DFT results

formula & space group & method & result \\
\hline
Sr$_2$MnCu$_3$As$_4$ & P-4m2 & r²SCAN & size of the Mn NMR quadrupolar coupling C$_Q$ 3.34 MHz; frequency of the uppermost Mn NQR line 1.00 MHz \\
Na2BaV2O7 & R32 & r²SCAN & size of the Ba NMR quadrupolar coupling C$_Q$ 38.1 MHz; frequency of the uppermost Ba NQR line 19.1 MHz; V$_{zz}$(V) 3.03 ×10²¹ V/m²; EFG asymmetry (V) 0.00; size of the V NMR quadrupolar coupling C$_Q$ 3.81 MHz; frequency of the uppermost V NQR line 0.817 MHz \\
C14H11ClN2O & P-1 & r2SCAN+rVV10 & size of the Cl NMR quadrupolar coupling C$_Q$ 68.9 MHz; frequency of the uppermost Cl NQR line 34.5 MHz \\
Nb$_6$ZnIn & Cmmm & r²SCAN & size of the In NMR quadrupolar coupling C$_Q$ 63.9 MHz; frequency of the uppermost In NQR line 10.5 MHz \\
CaCuSn$_2$ & P2$_1$/m & r²SCAN & size of the Cu NMR quadrupolar coupling C$_Q$ 7.66 MHz; frequency of the uppermost Cu NQR line 3.90 MHz \\
CaYNi2As2 & P-3m1 & r²SCAN & size of the As NMR quadrupolar coupling C$_Q$ 9.47 MHz; frequency of the uppermost As NQR line 4.73 MHz \\
K$_2$Os$_3$NbO$_{12}$ & C2 & r²SCAN & size of the Nb NMR quadrupolar coupling C$_Q$ 31.7 MHz; frequency of the uppermost Nb NQR line 4.86 MHz \\
NaCaBeCl$_5$ & C2/c & r2SCAN+rVV10 & size of the Ca NMR quadrupolar coupling C$_Q$ 2.39 MHz; frequency of the uppermost Ca NQR line 0.497 MHz; V$_{zz}$(Be) 0.032 ×10²¹ V/m²; EFG asymmetry (Be) 0.07; size of the Be NMR quadrupolar coupling C$_Q$ 0.041 MHz; frequency of the uppermost Be NQR line 0.021 MHz \\
HfTaCAs & P-3m1 & r²SCAN & size of the Ta NMR quadrupolar coupling C$_Q$ 294 MHz; frequency of the uppermost Ta NQR line 63.0 MHz; V$_{zz}$(As) -2.78 ×10²¹ V/m²; EFG asymmetry (As) 0.00; size of the As NMR quadrupolar coupling C$_Q$ 20.9 MHz; frequency of the uppermost As NQR line 10.4 MHz \\
TaRuSi & P-62m & r²SCAN & size of the Ru NMR quadrupolar coupling C$_Q$ 31.3 MHz; frequency of the uppermost Ru NQR line 9.24 MHz \\
VCrRh & P4/nmm & r²SCAN & size of the Cr NMR quadrupolar coupling C$_Q$ 3.02 MHz; frequency of the uppermost Cr NQR line 1.51 MHz; V$_{zz}$(Rh) -2.40 ×10²¹ V/m²; EFG asymmetry (Rh) 0.00 \\
Mn$_2$Al & I4/mmm & r²SCAN & size of the Al NMR quadrupolar coupling C$_Q$ 1.85 MHz; frequency of the uppermost Al NQR line 0.556 MHz \\